Calculated properties

When Ac2TiMoO6 (space group P21/c) is calculated with r2SCAN+U, the ρ_calc is 8.46 g/cm^3 and the energy above the convex hull of competing phases is 61 meV atom⁻¹.

We ran r2SCAN+U+rVV10 on TlVMoBr6 (space group Cm) and found that its ρ_calc is 4.83 g/cm^3 and its energy above the convex hull of competing phases is 40 meV atom⁻¹.

We ran DFT-r2SCAN on LiSrN (space group Pnma) and found that its ρ_calc is 3.64 g/cm^3, its energy above the convex hull of competing phases is -12 meV atom⁻¹ and its atomization energy per atom is 3.33 eV/atom.

We ran r2SCAN+rVV10 on Dy3AgSiSe7 (space group P63) and found that its ρ_calc is 7.07 g/cm^3 and its energy above the convex hull of competing phases is -1 meV atom⁻¹.

We ran DFT-HSE06 on Ba2ZrO3(O2) (space group Cm) and found that its calculated band gap is 4.25 eV.

When Mo3Zn (space group Pm-3n) is calculated with PBEsol with the coupling to phonons, the Sommerfeld constant γ is 11.25 mJ/(mol K²).

We ran HSE06@PBE on Ba2BiTaS6 (space group R-3) and found that its calculated Eg (direct) is 1.866 eV.

When TlSbS2 (space group Cm) is calculated with DFT-r2SCAN, the ΔEf is -0.37 eV/atom.